formula, symmetry, theory, result
SrLa2Se2S2, Pnma, hybrid DFT (HSE06), calculated minimum direct energy gap 2.33 eV; calculated density 4.89 g cm⁻³; energy relative to competing phases 71 meV atom⁻¹
strontium magnesium pyrophosphate, P21/c, DFT (r2SCAN), electron effective mass for density of states calculations 0.49 mₑ; effective density of states in the conduction band at room temperature 8.7e+18 cm^-3; energy separation between the two lowest conduction bands 0.90 eV; hole effective mass 9.1 mₑ; hole DOS mass mdh 12 mₑ; effective density of states for holes at room temperature 9.9e+20 cm^-3
strontium lithium arsenide (SrLiAs), P63/mmc, optB88-vdW, E_form -1.12 eV atom⁻¹
indium gallium selenide (InGaSe3), R3m, DD-r²SCANH with spin-orbit coupling, "smallest vertical gap relative to the band gap Eg, both from DD-r2SCANH 0.04 eV"
Ca-Mg-Rh compound CaMg2Rh, Pnma, rev-vdW-DF2, mean density of states in a window of roughly ±0.4 eV centred on EF 0.482 states/eV per atom
lanthanum copper aluminum silicide (La2CuAl6Si4), R-3m, DFT (r2SCAN), imaginary part of the interband dielectric function at 0.5 eV 25; imaginary part of the interband dielectric function at 0.75 eV 16; imaginary part of the interband dielectric function at 1 eV 18; imaginary part of the interband dielectric function at 1.25 eV 16; imaginary part of the interband dielectric function at 1.5 eV 16; imaginary part of the interband dielectric function at 2 eV 18
FrLi5(BO3)2, C2/c, DFT (r2SCAN), calculated band gap 3.86 eV
Ca-Pd-Au-Ga compound CaPdAuGa2, I-4m2, DFT (r2SCAN), CIELAB lightness L* 87; a* value -5; CIE b* 11; chroma (C*ab) 12
Mg-Zn-In compound Mg2Zn2In, P4/mbm, DFT (r2SCAN), imaginary part of the interband dielectric function at 3 eV 11; imaginary part of the interband dielectric function at 5 eV 1.7
Pd-Pt-Ga compound Pd3Pt12Ga, P4/mmm, DFT (r2SCAN), Pd 4d orbital occupancy per atom 9.2; occupied Pd 4d band centre relative to EF -2.83 eV; Pt 5d orbital occupancy per atom 8.9; occupied Pt 5d band centre relative to EF -3.36 eV; Ga 4s orbital occupancy per atom 1.2; occupied Ga 4s band centre relative to EF -7.73 eV
Mg2HfB6, P6/mmm, DFT (r2SCAN), electron-phonon resistivity at 300 K 13.8 μΩ cm
magnesium copper vanadium oxide (MgCuVO4), Cmcm, DFT (r2SCAN), static dielectric constant ε0 12.3
strontium rhodium oxide (Sr2RhO3), Immm, r²SCAN with spin–orbit coupling, Rh orbital moment for magnetization along the c axis 0.098 μ_B
Fm-3m SrS(100) on R3m InGaZnO4(11-20), -, r²SCAN+rVV10 with HSE06 band edges, valence band offset of SrS with respect to InGaZnO4 0.84 eV; conduction band offset of SrS with respect to InGaZnO4 1.27 eV
Ca-Mg-Zn compound CaMg6Zn6, Immm, DFT (r2SCAN), average atomic basin volume of calcium from Bader analysis 15.5 Å³; average atomic basin volume of magnesium from Bader analysis 8.4 Å³; average atomic basin volume of zinc from Bader analysis 28.5 Å³
Sr-Zn-Sn compound Sr3Zn2Sn7, Cmmm, DFT (r2SCAN), E_form -0.39 eV atom⁻¹